| crystal | space group | functional | Drude plasma frequency [eV] | rms Fermi velocity ⟨v_F²⟩^(1/2) [×10⁵ m/s] | resistivity–mean free path product (ρλ) [×10⁻¹⁶ Ω m²] | plasma frequency along the direction where it is lowest [eV] | Drude plasma energy (maximum over directions) [eV] | ρλ product along the best axis [×10⁻¹⁶ Ω m²] |
|---|---|---|---|---|---|---|---|---|
| orthorhombic Ag5Se2S | Imm2 | DFT (r2SCAN) | 2.66 | 3.49 | 25.6 | 2.53 | 2.91 | 22.1 |
| tetragonal Mg12ZnIn3 | P4/mmm | DFT (r2SCAN) | 7.06 | 10.5 | 10.8 | 6.49 | 7.33 | 10.1 |
| tetragonal SrCaFeO4 | I4mm | r2SCAN+U | 2.50 | 5.87 | 46.9 | 0.80 | 3.01 | 32.6 |
| orthorhombic TaFeP2 | Pnma | DFT (r2SCAN) | 2.48 | 2.84 | 25.4 | 1.89 | 2.77 | 20.0 |